Simulation summary

compound & space group & functional & remark & magnetic moment [μB per formula unit] \\
\hline
MgNi$_{3}$CuP$_{10}$ & R3m & DFT-PBE & - & 0.00 \\
K$_{8}$Sb & I4/mmm & DFT (r2SCAN) & - & 0.00 \\
KNdS$_{2}$ & R$\bar{3}$m & DFT (r2SCAN) & other calculations of this phase find no net moment & 3.0 \\
KOH & I4/m & DFT-PBE & - & 0.00 \\
WSeS & R$\bar{3}$m & r2SCAN+rVV10 & - & 0.00 \\
Ca$_{5}$Fe$_{2}$N$_{4}$ & P4/ncc & DFT (r2SCAN) & the magnetic order is undecided & 0.00 \\
CSe$_{2}$ & I$\bar{4}$2d & r2SCAN+rVV10 & - & 0.00 \\
Hf$_{2}$I$_{3}$Br & P2$_{1}$/m & r2SCAN+rVV10 & - & 0.00 \\
Li$_{5}$NbO$_{4}$ & P2$_{1}$/m & DFT (r2SCAN) & - & 0.00 \\
Zn$_{2}$SnGeN$_{4}$ & I$\bar{4}$2m & r2SCAN+rVV10 & - & 0.00 \\
Rb$_{2}$MnGeBr$_{6}$ & Fm$\bar{3}$m & r2SCAN+U+rVV10 & - & 0.00 \\
GaSn$_{3}$As$_{5}$ & R3m & r2SCAN+rVV10 & - & 0.00 \\
Al$_{2}$GeTe & P3m1 & DFT (r2SCAN) & - & 0.00 \\
SrZnO$_{2}$ & Pnma & DFT (r2SCAN) & - & 0.00 \\
Hf3TiN4 & Pm-3m & DFT (r2SCAN) & - & 0.00 \\
ScGeBO$_{5}$ & Cmme & DFT (r2SCAN) & - & 0.00 \\
BaCo$_{2}$NbN$_{3}$ & Cc & DFT (r2SCAN) & - & 0.00 \\
YbAg$_{2}$ & Imma & DFT (r2SCAN) & - & 0.00 \\
AgCo & P-6m2 & DFT-PBEsol & another spin order may be lower & 1.71 \\
Fe$_{3}$Mo$_{3}$Co & I4mm & DFT (r2SCAN) & another spin order may be lower & 8.61 \\
RbVI$_{3}$ & P6$_{3}$/mmc & SCAN+rVV10 & not the ground state & 3.0 \\
ZrSiSe & P4/nmm & r2SCAN+rVV10 & - & 0.00 \\
KLaHf$_{2}$Au$_{4}$Ga$_{4}$ & P$\bar{6}$m2 & r2SCAN+rVV10 & - & 0.00 \\
Cu$_{2}$SiO$_{3}$ & Cmc2$_{1}$ & DFT (r2SCAN) & - & 0.00 \\